CaPdBi intermetallic in Pnma | r²SCAN | bulk modulus B: 66 GPa
tetragonal InGaSb2(112) [zincblende (110)] with a tetragonal CdZnTe2(112) [zincblende (110)] overlayer, fit 2 | r2SCAN+rVV10 with dielectric-dependent hybrid r2SCAN band edges (remark: not checked against measurements) | valence band offset of CdZnTe2 with respect to InGaSb2: -0.92 eV | conduction band offset of CdZnTe2 with respect to InGaSb2: 0.84 eV
barium yttrium ruthenium oxide (Ba3YRuO6) in R-3c | HSE | HSE06 I_IR of the most intense line: 1845 km/mol per formula unit | total IR intensity per unit volume (HSE06): 42.79 km/mol per Å³ | HSE06 IR intensity ratio I_max/ΣI: 24 % | highest Γ-point phonon frequency without LO–TO splitting (HSE06): 569 cm⁻¹
sodium copper cadmium sulfide (NaCuCdS2) in P3m1 | r2SCAN + SOC | spin-splitting energy ΔE (VB): 0.00 meV | conduction band spin-splitting energy: 0.00 meV
barium yttrium gallium oxide (BaYGa3O7) in Cmm2 | r²SCAN | 11 component of the elastic stiffness tensor in Voigt notation: 212 GPa | 12 component of the elastic stiffness tensor in Voigt notation: 66.8 GPa | 13 component of the elastic stiffness tensor in Voigt notation: 71.4 GPa | 22 component of the elastic stiffness tensor in Voigt notation: 166 GPa | 23 component of the elastic stiffness tensor in Voigt notation: 54.3 GPa | 33 component of the elastic stiffness tensor in Voigt notation: 173 GPa
beryllium indium aluminum sulfide (BeInAlS4) in I-4 | r²SCAN | minimum beryllium–sulfur bond distance d_min: 2.12 angstrom | minimum aluminum–sulfur bond distance d_min: 2.26 angstrom | minimum indium–sulfur bond distance d_min: 2.48 angstrom
spinel CoFe2O4, point defect V(O)⁰, O-rich | r2SCAN+U | formation enthalpy: 4.54 eV
copper manganese titanium sulfide (Cu2MnTiS4) in I-42m | r²SCAN | 11 component of the elastic stiffness tensor in Voigt notation: 97.6 GPa | 12 component of the elastic stiffness tensor in Voigt notation: 70.9 GPa | 13 component of the elastic stiffness tensor in Voigt notation: 67.9 GPa | 33 component of the elastic stiffness tensor in Voigt notation: 97.7 GPa | 44 component of the elastic stiffness tensor in Voigt notation: 24.7 GPa | 66 component of the elastic stiffness tensor in Voigt notation: 30.9 GPa